DFT results

r²SCAN gives Sr on La's site next to a vacancy of La in rhombohedral LaAlO3 (R-3c) a lowest total energy found for defects 5.36 Å apart minus that of the nearest pair in the -4 charge state of -0.06 eV and a lowest total energy found for defects 5.37 Å apart minus that of the nearest pair in the -4 charge state of -0.07 eV. r²SCAN predicts that B on Si's site next to a vacancy of O in Si2N2O (Cmc21) has a lowest total energy found for defects 3.34 Å apart minus that of the nearest pair in the +1 charge state of 2.83 eV, a lowest total energy found for defects 3.69 Å apart minus that of the nearest pair in the +1 charge state of 2.71 eV, a lowest total energy found for defects 3.76 Å apart minus that of the nearest pair in the +1 charge state of 2.81 eV and a lowest total energy found for defects 4.0 Å apart minus that of the nearest pair in the +1 charge state of 2.69 eV.